Simulation summary

With DFT (PBE), we obtain for K$_2$La$_2$Sb$_2$O in Imm2 a unit cell volume of 433.9 Å³ and a number of formula units Z of 2.

With PET-OMAD-S (machine-learned potential), we obtain for Ir$_2$Bi$_2$TeS in P2$_1$ a volume of the conventional unit cell of 256.4 Å³ and a number of formula units Z of 2.

With r2SCAN meta-GGA, we obtain for LaTaGe$_3$ in P6$_3$/mmc a cell volume V (Z = 2) of 206.7 Å³ and a volume per atom of 20.67 Å³.

With PBE+D3(BJ), we obtain for AuInO$_2$ in P4mm a cell volume (Z = 1) of 56.27 Å³.

Calculations on TiAg in Pm-3m with EAM (force field) yield a unit cell volume (2 atoms) of 35.74 Å³.

With vdW-DF2, we obtain for B2 PtAl in Pm-3m a unit cell volume (Z = 1) of 31.83 Å³.

With PET-OMat-S (machine-learned potential), we obtain for La5Ag4Sn in P4/mmm a cell volume of 286.9 Å³ and a number of formula units Z of 1.

With DFT (PBEsol), we obtain for Y2TaNbSi2 in P-4m2 a unit cell volume (6 atoms) of 120.9 Å³.

With DFT (PBE), we obtain for magnesium ferrite in Fd-3m (remark: not the ground state) a unit cell volume (Z = 8) of 623.3 Å³.

With MACE-MPA-0 (machine-learned potential), we obtain for MgIn$_2$SnO$_6$ in P-6m2 a volume of the conventional unit cell (10 atoms) of 131.5 Å³.

With rVV10, we obtain for Se4I4Br3Cl in P1 a cell volume V (12 atoms) of 433.4 Å³ and a volume per atom of 36.11 Å³.

Calculations on ThRhP in P6$_3$/mmc with DFT (PBEsol) yield a unit cell volume of 114.8 Å³ and a number of formula units Z of 2.